Calculated properties

Calculations on Cr2Ba3S6 (No. 139) with DFT (PBEsol) yield a ΔHf of -1.47 eV per atom.
Calculations on Sn3In5AuPd3 (No. 8) with SevenNet-0 (machine-learned potential) yield a ΔHf of -0.39 eV per atom.
Calculations on Zn3Ir2 (No. 12) with r2SCAN meta-GGA yield a ΔHf of -0.18 eV per atom.
With RPBE, we obtain for Cr2Ba3O8 (No. 166) a ΔHf of -2.38 eV per atom.
Calculations on C6H10CoO6 (No. 15) with r²SCAN+U+rVV10 yield a ΔHf of -0.65 eV per atom.
Calculations on Hg2Cs (No. 74) with PET-OMat-S (machine-learned potential) (remark: doubtful: it relaxed to a cell whose proportions differ from the given one's by over 8%) yield a ΔHf of -0.29 eV per atom.
With DFT (PBEsol), we obtain for AlPd4La (No. 65) a ΔHf of -0.85 eV per atom.
With r²SCAN+rVV10, we obtain for Lu2Cs2Sb2S (No. 139) a ΔHf of -1.29 eV per atom.
Calculations on Mg32SnSi15 (Im-3m) with r²SCANh yield a ΔHf of -0.21 eV per atom.
With HSE06 hybrid DFT, we obtain for CuGaBPO6 (Cc) a ΔHf of -2.01 eV per atom.
Calculations on FeGeO3 (No. 15) with r²SCAN+U yield a ΔHf of -1.74 eV per atom.
Calculations on NbTaCN (No. 51) with HSE06 hybrid DFT (remark: doubtful: it includes the strain energy of another functional's geometry) yield a ΔHf of -0.92 eV per atom.
With r2SCAN meta-GGA, we obtain for PdTeO4 (No. 15) a ΔHf of -0.65 eV per atom.
Calculations on Cu2Sr3O5 (No. 65) with DFT (PBEsol) yield a ΔHf of -1.97 eV per atom.
With r2SCAN meta-GGA, we obtain for ZrHfSb (No. 62) a ΔHf of -0.65 eV per atom.
With r2SCAN meta-GGA, we obtain for ZrMgAs2 (No. 186) a ΔHf of -1.00 eV per atom.